{"compound": "Al3As3SZn", "space_group": "Pmn21, #31", "system": "gap: own, wavelength: 589, thickness: 500", "method": "r²SCAN with independent particles and HSEsol's gap, at 589 nm", "refractive index at 589 nm, if that lies below the direct gap": 3.00, "birefringence at 589 nm, if that lies below the direct gap": 0.035}
{"compound": "pyrochlore Gd2O7Zr2", "system": "gap: HSE06, wavelength: 589, thickness: 500", "method": "r²SCAN with independent particles and HSE06's gap, at 589 nm", "refractive index at 589 nm, if that lies below the direct gap": 2.085, "birefringence at 589 nm, if that lies below the direct gap": 0.000}
{"compound": "ordered Cd0.8Zn0.2S", "space_group": "R3m, #160", "system": "gap: HSE06, wavelength: 589, thickness: 500", "method": "r²SCAN with independent particles and HSE06's gap, at 589 nm", "refractive index at 589 nm, if that lies below the direct gap": 2.48, "birefringence at 589 nm, if that lies below the direct gap": 0.004}
{"compound": "DyNS2Zr", "space_group": "C2/m, #12", "system": "gap: G0W0, wavelength: 589, thickness: 500", "method": "r²SCAN with independent particles and G0W0's gap, at 589 nm", "remark": "4f levels left out", "refractive index at 589 nm, if that lies below the direct gap": 2.72, "birefringence at 589 nm, if that lies below the direct gap": 0.080}